compound	space group	functional	mean ε∞
TiGeO₃	I4/m	r2SCAN+U+rVV10 and r2SCAN+U and r2SCAN	5.10
W2MoTe6	P3m1	r2SCAN+rVV10 and r2SCAN	13.83
InGa₂As₃	Cc	r2SCAN+rVV10 and r2SCAN	12.02